Simulation summary

Crystal	Symmetry	Case	Method	Remark	Magnetization M [Bohr magnetons per atom]
ZnMnGeO4	Pnma	-	r2SCAN+U	-	0.00
Nb2SiTe4	P-1	-	r2SCAN+rVV10	-	0.00
MnCuZnP2	P2/m	-	r2SCAN+rVV10	-	0.83
SrV3O8	C2/c	-	r2SCAN+U	the magnetic order is undecided	0.08
MgAlCrS4	Imma	-	r2SCAN	-	0.00
Bi2MgTe4	R-3m	-	HSE06+D3	-	0.00
Sr3ScInSb4	Pmn21	-	r2SCAN	-	0.00
Sc6GaSb2	P-62m	-	r2SCAN	-	0.66
Y2MgRhO6	R3	-	r2SCAN	-	0.00
NiFe2F8	C2	-	r2SCAN+U	-	0.00
La4Ge2N	P21/m	-	r2SCAN	-	0.12
BaFeSeO6	P312	same cell size and shape as BaFeTeO6	PBEsol	doubtful	0.22
C15H13Br2CoN5S	P-1	-	r2SCAN+rVV10	-	0.00
SrGaIrO5	C2/c	-	r2SCAN	-	0.00
Ti4MoCu3	P4/mmm	-2.4% uniaxial strain along [100]	PBEsol	-	0.22
Sr3LaWN5	P-1	-	r2SCAN	-	0.00